Simulation summary

According to r2SCAN+rVV10, Fr2Rb2OAt2 in I4/mmm has a mean Bader charge (Fr) of 0.76 e, a mean Bader charge (Rb) of 0.78 e, a mean Bader charge (O) of -1.50 e and a mean Bader charge (At) of -0.79 e.
At the r2SCAN meta-GGA level, Sc6Mg5Ag in Cmmm shows a mean Bader charge (Sc) of 1.06 e and a mean Bader charge (Ag) of -2.71 e.
According to r2SCAN+U, Cs2KCeF6 in Fm-3m has a mean Bader charge (Cs) of 0.92 e, a mean Bader charge (K) of 0.88 e, a mean Bader charge (Ce) of 2.27 e and a mean Bader charge (F) of -0.83 e.
According to r2SCAN+rVV10, RbAg2TaCl8 in P-1 has a mean Bader charge (Rb) of 0.88 e, a mean Bader charge (Ag) of 0.61 e, a mean Bader charge (Ta) of 2.59 e and a mean Bader charge (Cl) of -0.59 e.
According to r2SCAN meta-GGA, Rb4HgF6 in R-3c has a mean Bader charge (Rb) of 0.90 e, a mean Bader charge (Hg) of 1.23 e and a mean Bader charge (F) of -0.80 e.
At the r2SCAN+rVV10 level, NpHBr2 in P63/mmc shows a mean Bader charge (Np) of 1.87 e, a mean Bader charge (H) of -0.59 e and a mean Bader charge (Br) of -0.64 e.
At the r2SCAN+rVV10 level, Cs2Rb2TeSe in P4mm shows a mean Bader charge (Cs) of 0.73 e, a mean Bader charge (Rb) of 0.76 e, a mean Bader charge (Te) of -1.48 e and a mean Bader charge (Se) of -1.51 e.
According to r2SCAN+rVV10, C20H12N4S4 in P-1 has a mean Bader charge (C) of 0.18 e, a mean Bader charge (H) of 0.08 e, a mean Bader charge (N) of -1.28 e and a mean Bader charge (S) of 0.13 e.